Simulation summary

At the GGA-PBEsol level, La3Al [Pm-3m] shows a volume of 29.2 A^3/atom.
At the r2SCAN+U level, NiMn(PO4)2 [R3] shows a nickel 3d occupation number per atom of 8.2, a normalized first moment of the occupied Ni 3d projected density of states about the VBM of -2.74 eV, a manganese 3d occupation number per atom of 4.8, a normalized first moment of the occupied Mn 3d projected density of states about the VBM of -4.85 eV, a phosphorus 3p occupation number per atom of 1.0 and a normalized first moment of the occupied P 3p projected density of states about the VBM of -5.66 eV.
According to HSE, K2PuSnBr8 [P2/m] has a computed minimum vertical gap between the valence and conduction bands of 0.16 eV.
According to DD-RSH-CAM, Zn3SSeTe [Pm] has a computed largest Eg near the Fermi energy of 2.307 eV and a computed energy separation between the highest filled and lowest empty states of 2.307 eV.
At the HSE06+D3 level, a nanosheet of In2Ga6Se7S [Cm] (1L) shows a cleavage energy of 0.19 J/m^2.
At the r2SCAN+D3(BJ) level, Ca2CdI6 [C2/m] (remark: doubtful) shows a CBM effective mass of 0.41 mₑ.
At the rVV10 level, VS2H [R3m] shows an orientationally averaged effective hole mass (harmonic average) of 2.955 mₑ.
According to r2SCAN+rVV10, a CaF2-type nickel disilicide (110)/monoclinic V2Se9(110) stack (remark: this method failed a lab check: work of separation) has an interface separation energy of 1.14 J/m^2.
According to B3LYP, pyrite-type manganese diselenide has a computed minimum vertical gap between the valence and conduction bands of 2.37 eV.
According to r2SCAN + SOC, positive charge carriers (holes) in In3HfF7 [Cm] has a thermopower at 600 K for a doping level of 1e+18 cm⁻³ of 713 uV/K, a thermopower at 600 K for a doping level of 1e+19 cm⁻³ of 514 uV/K, a thermopower at 600 K for a doping level of 1e+20 cm⁻³ of 316 uV/K and a thermopower at 600 K for a doping level of 1e+21 cm⁻³ of 121 uV/K.
According to SCAN+rVV10, the (010) face of InNbO4 (indium niobate) [P2/c] (film 17.4 angstroms in thickness) has a surface electron affinity of 3.53 eV.
According to r²SCAN, TiPdZnAl [F-43m] has a unit-cell parameter a of 6.191 angstrom.
According to r2SCAN shifted to the HSE06 gap, La8O8Te3Se [P4/mmm] has a refractive index perpendicular to the c axis at 589 nm of 2.65 and a refractive index nc at 589 nm of 2.45.
At the r²SCAN level, YMg3Au4 [P4/mmm] shows a hyperbolic bandwidth of 0.00 eV and an interband ε2 averaged over 800–2500 nm of 34.
At the r2SCAN+rVV10 level, CsEuBi [P4/nmm] shows a CBM effective mass of 0.39 mₑ.
According to GGA-PBEsol, AgPtCuAl5 [P4mm] (remark: doubtful: two programs disagree under PBEsol) has a real refractive index (193 nm) of 0.966.
At the r²SCAN level, Mn2Co4SiAs [P4/mmm] shows a bulk modulus of 219 GPa.
At the Boltzmann equation in r2SCAN, with In's mass set to 45 level, Sc3InS6 [R3] (temperature: 300, mass of: In, mass: 45.0) shows a directionally averaged κL at room temperature from the r2SCAN phonon BTE with one element's mass altered of 4.22 W m-1 K-1, a lattice thermal conductivity along the most conductive direction at room temperature (BTE, r2SCAN, atomic mass of one element changed) of 4.88 W m-1 K-1, a r2SCAN BTE phonon thermal conductivity κph in the direction of poorest heat conduction at room temperature, with one element assigned a different mass of 3.89 W m-1 K-1, a lattice thermal conductivity anisotropy κ_max/κ_min at room temperature with one element's mass changed (BTE, r2SCAN) of 1.26, a κ_lat (avg., isotopically pure, 300 K, r2SCAN-BTE, mass of one element modified) of 4.23 W m-1 K-1 and a mean phonon Γ/ω at room temperature (r2SCAN BTE, atomic mass of one species altered) of 2.12 %.
At the r²SCAN level, Er2Mg2Ru [I4/mmm] shows a bulk modulus of 58 GPa.
According to r²SCAN, Ag [Fm-3m] has an average linear CTE at 100 K of 16.9 ppm/K, an average linear CTE at 200 K of 19.7 ppm/K, an average linear CTE at room temperature of 20.0 ppm/K, an average linear CTE at 400 K of 20.0 ppm/K, an average linear CTE at 500 K of 21.0 ppm/K and an average linear CTE at 700 K of 21.0 ppm/K. Experiment gives Ag (Fm-3m) a linear thermal expansion coefficient of 20 10⁻⁶/K (cubic, 298 K).
At the r2SCAN+U+rVV10 level, Rb2NiCl7 [C2/c] shows a main component Vzz of the EFG tensor at Rb of -2.53 ×10²¹ V/m², a rubidium electric field gradient (EFG) asymmetry parameter of 0.78, a magnitude of the Rb quadrupole coupling constant of 8.16 MHz, a highest-frequency Rb NQR line of 4.47 MHz, a main component Vzz of the EFG tensor at Ni of 0.81 ×10²¹ V/m² and a nickel electric field gradient (EFG) asymmetry parameter of 0.99.
At the r²SCAN level, the 121Sb Mössbauer spectrum of Ba4RhSb [C2/c] shows a Sb isomer shift relative to InSb of 0.93 mm/s.
At the HSEsol level, delafossite copper indium oxide shows a computed Eg of 1.79 eV.
At the r²SCAN level, MgSnP2 [I-42d] shows a piezoelectric stress coefficient e33 maximized over crystal orientation of 0.14 C/m², a maximum d33 over all directions of 1.7 pC/N, a maximum shear piezoelectric charge constant of 3.3 pC/N, an absolute value of the hydrostatic piezoelectric charge coefficient of 0.0 pC/N, a largest longitudinal piezoelectric voltage constant of 17.8 mV m/N and a square of the maximum thickness-mode electromechanical coupling factor of 0.2 %.
At the r2SCAN+U level, YScCr2O8 [F222] shows a mean atoms-in-molecules (AIM) charge on Y of 2.30 e, a mean atoms-in-molecules (AIM) charge on Sc of 2.18 e, a mean atoms-in-molecules (AIM) charge on Cr of 2.11 e and a mean atoms-in-molecules (AIM) charge on O of -1.09 e.
According to r2SCAN+rVV10, a 3C-Ag(111)/hexagonal tantalum disilicide (0001) stack has an interface separation energy of 2.36 J/m^2, a minimum distance across the interface d_min of 2.73 angstrom and a work function difference (Ag minus TaSi2) of 0.489 eV.
At the OFR2 level, Zr2Pt6B [Fm-3m] shows a mean density of states in a window of roughly ±0.2 eV centred on EF of 1.090 states/eV per atom.
According to HSE, AgCuF3 [C2/m] has a size of the largest magnetic moment inside any copper atomic sphere of 0.81 μ_B.
At the r²SCAN level, MoMnRh6 [P4/mmm] shows a shortest Rh–Rh distance of 2.67 angstrom, a closest Mo–Rh contact distance of 2.68 angstrom and a closest Mn–Rh contact distance of 2.70 angstrom.
According to r²SCAN, Ag2MgInS4 [I-4] has a bulk resistivity times mean free path along the axis where the product is largest of 33.0 ×10⁻¹⁶ Ω m².
At the r2SCAN+rVV10 level, NaScSnBr6 [P-31c] shows a computed minimum vertical gap between the valence and conduction bands of 2.45 eV and a computed SOC-corrected band gap of 2.21 eV.
According to PBEsol+SOC, BaCoSiO6 [P312] (remark: not the ground state) has a magnetic moment per atom of 0.31 μB/atom.